Calculated properties

formula & method & remark & work of separation [J/m²] \\
\hline
film of cubic HfN(100) on orthorhombic InGaN$_2$(010) [wurtzite (10-10)] & r²SCAN+rVV10 & this method failed a lab check: work of separation & 2.43 \\